Calculated properties

Compound  Space group  Theory  Remark  Result
orthorhombic Sr₂HfZrO₆  Amm2, orthorhombic  DFT-PBEsol  -  unit cell volume 279.4 Å³; number of formula units Z 2; volume per atom 13.97 Å³
monoclinic GeSiO₄  P2₁, monoclinic  DFT-PBE  -  unit cell volume 184.3 Å³; number of formula units Z 2
tetragonal SrHfAu₂  P4/mmm, tetragonal  HISS  -  unit cell volume (4 atoms) 93.27 Å³
monoclinic Ta₈Nb₂B₅  C2/m, monoclinic  SevenNet-0 (machine-learned potential)  -  unit cell volume 449.0 Å³; number of atoms in the cell 30; volume per atom 14.97 Å³
orthorhombic Ga₂AlN₃  Imm2, orthorhombic  DFT-PBEsol  -  unit cell volume (Z = 2) 132.7 Å³; volume per atom 11.06 Å³
rhombohedral silver sulfoiodide  R3, rhombohedral  DFT-r2SCAN  -  unit cell volume (hexagonal axes) 353.7 Å³; number of atoms in the cell 15; volume per atom 23.58 Å³
tetragonal K₂CsSbO₄  I4̄, tetragonal  DFT (LDA)  -  unit cell volume (Z = 2) 328.2 Å³
trigonal Ir₄S₃OCl₄  P3m1, trigonal  r2SCAN+rVV10  -  unit cell volume (12 atoms) 222.9 Å³
trigonal silver thioaluminate  P3m1, trigonal  OFR2  -  unit cell volume 72.07 Å³; number of atoms in the cell 4; volume per atom 18.02 Å³
As3N5  C2/c  PET-MAD-S 1.6 (machine-learned potential)  -  unit cell volume 490.9 Å³; number of formula units Z 4; volume per atom 15.34 Å³
tetragonal PtCoCu₂Al₄  I4/mmm, tetragonal  DFT-r2SCAN  -  unit cell volume (Z = 2) 206.3 Å³; volume per atom 12.90 Å³
monoclinic ZnFeSi₂O₆  C2/c, monoclinic  r2SCAN+rVV10  -  unit cell volume (40 atoms) 438.4 Å³
Bi2AsS  R-3m  DFT-r2SCAN  -  unit cell volume (hexagonal axes, 12 atoms) 314.4 Å³; volume per atom 26.20 Å³
tetragonal lanthanum carbide  -  rVV10  -  unit cell volume 104.5 Å³; number of formula units Z 2; volume per atom 17.41 Å³
CaMnO2  P4/mmm  DFT-PBEsol  not the ground state  unit cell volume 46.39 Å³; number of formula units Z 1
face-centered cubic iridium  -  DFT (LDA)  -  unit cell volume (4 atoms) 55.24 Å³